Within r2SCAN, La3RhIn3Ge2 (P-62m) is found to have a 4p orbital population per Ge atom (occupied states) of 2.8 and a DOS-weighted average of E − E$_F$ over occupied Ge 4p states of -2.36 eV.
Within PBEsol, ZrVW$_2$N$_2$ (zirconium vanadium tungsten nitride) (Amm2) is found to have a lowest ω$_{opt}$(Γ) (< 0 if imaginary) of -58.84 1/cm.
ZnCrTeO$_6$ (P$\bar{3}$1c) was studied in r2SCAN, where its single-axis rms displacement u$_{rms}$ (Zn, 298 K) equals 0.090 Å, its single-axis rms displacement u$_{rms}$ (Cr, 298 K) equals 0.064 Å, its single-axis rms displacement u$_{rms}$ (Te, 298 K) equals 0.060 Å and its single-axis rms displacement u$_{rms}$ (O, 298 K) equals 0.075 Å.
tetragonal silver tantalate was studied in r2SCAN, where its electron DOS effective mass equals 1.3 m0, its CB effective density of states at 300 K equals 3.9e+19 cm⁻³, its energy separation between the two lowest conduction bands equals 0.00 eV, its m$_h$* equals 1.3 m0, its valence band DOS mass equals 1.8 m0 and its N$_v$ at 300 K equals 6.2e+19 cm⁻³.
NaLi$_2$PdCl$_6$ (sodium lithium palladium chloride) (P1) was studied in r2SCAN, where its formation energy equals -1.5 eV/atom.
Within HSE06+SOC, holes in BaSr3Bi4O12 (P1) is found to have a maximum S²σ/τ at 300 K of 19 ×10¹⁰ W/(m K² s), a maximum S²σ/τ at 600 K of 45 ×10¹⁰ W/(m K² s) and a maximum S²σ/τ at 900 K of 62 ×10¹⁰ W/(m K² s).
Within r2SCAN, In$_2$GaAlP$_2$As$_2$ (Cm) is found to have a volume per atom of 24 A^3/atom.
Within r²SCAN+D3(BJ), YScZn$_2$ intermetallic (P4/mmm) (remark: doubtful) is found to have an out-of-plane (c-axis) ρλ product of 22.84 10⁻¹⁶ Ω m².
Within r²SCAN+rVV10, C$_{14}$H$_{12}$N$_6$O$_6$Zn (P2$_1$/c) is found to have a 2p orbital population per N atom (occupied states) of 3.3, an occupied N 2p band centre relative to the VBM of -4.88 eV, a 1s orbital population per H atom (occupied states) of 0.5 and an occupied H 1s band centre relative to the VBM of -6.92 eV.
Within r²SCAN+rVV10 with HSE06 band edges, Ca vacancy in Ca2AuSb (Fm-3m) (in the growth that favours it most) is found to have a defect formation energy at mid-gap of 0.31 eV.
La$_2$ON (R$\bar{3}$m) was studied in r2SCAN, where its real part of the dielectric function at 633 nm equals -1.3 and its imaginary part of the relative permittivity at 633 nm equals 0.43.
Y$_2$Ni$_2$Sb (yttrium nickel antimonide) (P4/mbm) was studied in r2SCAN, where its g(E$_F$) equals 0.61 per eV per atom.
Within DD-RSH-CAM, the $\mathrm{Ti_{i}}$ defect in Sr$_6$TiO$_8$ (strontium titanium oxide) (Fm$\bar{3}$m) is found to have a trap level E$_t$ − E$_v$ (4+/3+) of 2.96 eV, a trap depth E$_c$ − E$_t$ (4+/3+) of 3.28 eV, a trap level E$_t$ − E$_v$ (3+/2+) of 4.93 eV and a trap depth E$_c$ − E$_t$ (3+/2+) of 1.31 eV.
orthorhombic Ba2ScGaSe5 (Cmc21, orthorhombic) (600 K) was studied in r²SCAN+rVV10, where its a-axis lattice thermal conductivity equals 1.8 W m⁻¹ K⁻¹, its lattice thermal conductivity along [010] equals 0.56 W m⁻¹ K⁻¹ and its κ$_L$ along c equals 0.74 W m⁻¹ K⁻¹.
MgGeP2 (I-42d) was studied in r²SCAN+SOC, where its undoped electrical conductivity over relaxation time along the a axis at 900 K equals 0.00017 ×10¹⁸ per Ω m s and its relaxation-time-normalized electrical conductivity of the undoped crystal parallel to the c axis at 900 K equals 0.00022 ×10¹⁸ per Ω m s.
Ta$_{10}$Ga$_6$C (tantalum gallium carbide) (P$\bar{3}$1m) was studied in r2SCAN, where its reflectivity (450 nm) equals 50 %, its reflectivity (550 nm) equals 55 %, its reflectivity (633 nm) equals 53 % and its reflectivity (650 nm) equals 52 %.
Within r2SCAN, the (100) face of SrScP (strontium scandium phosphide) (P4/nmm) (d$_{slab}$ = 16.6 Å) is found to have an avg. NN distance r$_{NN}$ of 2.821 Å, a film thickness measured between the outermost atomic centers of 15.21 Å and a shortest interatomic distance d$_{min}$ of 2.563 Å.
ZnCo3O7 (R-3) was studied in r²SCAN+U, where its mean onsite force constant of the zinc atoms equals 163 N/m, its mean onsite force constant of the cobalt atoms equals 531 N/m and its mean onsite force constant of the oxygen atoms equals 260 N/m.
Within HSE06+SOC, electrons in MgAl2Se4 (I-4) is found to have a peak τ-scaled power factor σS²/τ at 300 K under the constraint abs(S) ≥ 100 μV K⁻¹ of 4.5 ×10¹⁰ W/(m K² s) and a peak τ-scaled power factor σS²/τ at 600 K under the constraint abs(S) ≥ 100 μV K⁻¹ of 25 ×10¹⁰ W/(m K² s).
Rb$_2$TlAlO$_4$ (rubidium thallium aluminum oxide) (I$\bar{4}$) was studied in r2SCAN, where its ab-plane effective electron mass equals 0.53 m0 and its electron effective mass m$_e$* along the c direction equals 0.52 m0.
The (10-1) surface of Ti3SnO8 (P2) was studied in r2SCAN, where its surface energy per unit area equals 1.4 J/m^2.
The $\mathrm{Sn_{i}}$ defect in beta-stannous selenide was studied in DD-RSH-CAM (remark: further charges may be stable; By its imaginary polar vibration the perfect crystal would distort at 0 K, and these numbers are for the undistorted form), where its trap level E$_t$ − E$_v$ (2+/+) equals 0.33 eV, its trap depth E$_c$ − E$_t$ (2+/+) equals 0.00 eV, its trap level E$_t$ − E$_v$ (+/0) equals 0.33 eV and its trap depth E$_c$ − E$_t$ (+/0) equals 0.00 eV.
NaAlSiSe$_4$ (I$\bar{4}$) (fixed NaAlSiS$_4$ cell) was studied in r2SCAN (remark: doubtful), where its electron effective mass equals 0.46 m0.
Within r²SCAN+U, MgCdFe$_4$O$_8$ (magnesium cadmium iron oxide) (R3m) is found to have a formation energy of -1.8 eV/atom.